Compound, Symmetry, Functional, Remark, Result
Cd4ZnO5, R3m, DFT-r2SCAN, -, convex hull distance ΔE_hull 110 meV atom⁻¹; cohesive energy 3.22 eV atom⁻¹; mass per unit volume 6.44 g/cm^3
tetragonal nickel palladium fluoride Ni2PdF6, P4_2/mnm, r²SCAN+U, -, convex hull distance ΔE_hull 16 meV atom⁻¹; mass per unit volume 5.16 g/cm^3
tetragonal RhCs2Cl2F4, I4/mmm, DFT-r2SCAN, -, convex hull distance ΔE_hull 7 meV atom⁻¹; cohesive energy 3.58 eV atom⁻¹; mass per unit volume 4.10 g/cm^3
orthorhombic cesium holmium beryllium sulfide CsHoBeS3, Cmcm, r²SCAN+rVV10, 4f levels left out, convex hull distance ΔE_hull 23 meV atom⁻¹; mass per unit volume 4.40 g/cm^3